{"compound": "orthorhombic La4Pt3Ga", "space_group": "No. 25", "method": "r2SCAN", "La-5d N(EF) per eV per La atom": 0.88, "La-4f N(EF) per eV per La atom": 0.095, "Pt-5d N(EF) per eV per Pt atom": 0.12, "Ga-4s N(EF) per eV per Ga atom": 0.024, "Ga-4p N(EF) per eV per Ga atom": 0.67}
{"compound": "trigonal YbZn2Sb2", "space_group": "No. 164", "method": "r2SCAN", "Drude plasma energy [eV]": 1.7, "root-mean-square Fermi velocity [×10⁶ m/s]": 0.37, "N_↑(EF) + N_↓(EF) [per eV per atom]": 0.19, "total e–ph coupling constant": 0.12, "electron–phonon transport coupling constant λtr": 0.18, "phonon energy at which the cumulative transport electron-phonon coupling reaches half its total [meV]": 5.7}
{"compound": "tetragonal Nb6WFe", "space_group": "No. 139", "method": "r2SCAN", "atomic volume [Å^3/atom]": 17.0}
{"compound": "BaYCuSe3", "space_group": "Cmcm", "method": "r²SCAN+rVV10", "RMS atomic displacement (Ba, a axis, 298 K) [Å]": 0.088, "square root of the b-axis mean-square displacement of Ba at 298 K [Å]": 0.103, "root mean square atomic displacement (Ba, ∥ c, 298 K) [Å]": 0.133, "RMS atomic displacement (Y, a axis, 298 K) [Å]": 0.088, "square root of the b-axis mean-square displacement of Y at 298 K [Å]": 0.099, "root mean square atomic displacement (Y, ∥ c, 298 K) [Å]": 0.086}
{"compound": "hexagonal Ag5Sn", "space_group": "No. 189", "system": "(0001) in-plane biaxial strain of +2%, no out-of-plane cell relaxation", "method": "r2SCAN", "lowest Γ-point phonon frequency excluding acoustic modes (imaginary reported as negative) [cm-1]": 59.77}
{"compound": "orthorhombic strontium orthosilicate (Sr2SiO4)", "space_group": "No. 70", "method": "r2SCAN", "static εr": 8.2}
{"compound": "monoclinic SrCaYRuO6", "space_group": "No. 7", "method": "r2SCAN", "RMS atomic displacement (O, a axis, 298 K) [Å]": 0.086, "square root of the b-axis mean-square displacement of O at 298 K [Å]": 0.087, "root mean square atomic displacement (O, ∥ c, 298 K) [Å]": 0.088}
{"compound": "trigonal NiPtCrO6", "space_group": "No. 163", "method": "r²SCAN+U", "remark": "metallic, and in good metals electrons carry most of the heat", "B/G ratio": 2.29, "P-wave velocity VP [km s⁻¹]": 6.03, "shear sound velocity [km s⁻¹]": 3.17, "average sound velocity [km s⁻¹]": 3.54, "T_Debye [K]": 488, "κph,min [W/m·K]": 1.5}
{"compound": "orthorhombic BaCr2S3", "space_group": "No. 63", "method": "r2SCAN", "formation enthalpy [eV atom⁻¹]": -1.27}
{"compound": "triclinic Sr6Nb2O11", "space_group": "No. 1", "method": "r2SCAN", "shear modulus of elasticity [GPa]": 49.1, "elastic modulus [GPa]": 127, "Poisson coefficient": 0.29, "crystallographic density Dx [g cm⁻³]": 5.03, "inverse volume compressibility [GPa]": 98.3, "Ranganathan–Ostoja-Starzewski anisotropy index": 0.15}
{"compound": "benitoite-type KMgP3O9", "system": "hole carriers", "method": "r²SCAN+SOC", "Seebeck coefficient at 300 K and a carrier concentration of 1e+18 cm⁻³ [uV/K]": 707, "Seebeck coefficient at 300 K and a carrier concentration of 1e+19 cm⁻³ [uV/K]": 509, "Seebeck coefficient at 300 K and a carrier concentration of 1e+20 cm⁻³ [uV/K]": 310, "Seebeck coefficient at 300 K and a carrier concentration of 1e+21 cm⁻³ [uV/K]": 116}
{"compound": "monoclinic Rb2FeI4", "space_group": "No. 4", "method": "r²SCAN+U+rVV10", "Weiss temperature [K]": -6.6}
{"compound": "triclinic MgFe(CO3)2", "space_group": "No. 2", "method": "r²SCAN+U", "hole effective mass at 23° from [101] [m_e]": 45}
{"compound": "tetragonal scheelite BiVO4", "space_group": "I41/a", "method": "r2SCAN", "median optical transition energy [eV]": 5.907}
{"compound": "triclinic RbTiBr3", "space_group": "No. 2", "method": "r²SCAN+U+rVV10", "elastic modulus c45 [GPa]": 0.7, "elastic modulus c46 [GPa]": 0.8, "elastic modulus c56 [GPa]": 2.5}
{"compound": "monolayer MoSTe stacked on monolayer PtSeTe", "method": "r²SCAN+rVV10 with HSE06 band edges", "CBO (MoSTe relative to PtSeTe) [eV]": 0.353}